Simulation summary

- Fe$_2$Sb$_3$ (R-3c): GGA-PBEsol cell volume (hexagonal axes) 562.4 Å³, number of formula units Z 6
- L12 Pt$_3$Cu (Pm-3m): r²SCAN cell volume (4 atoms) 57.68 Å³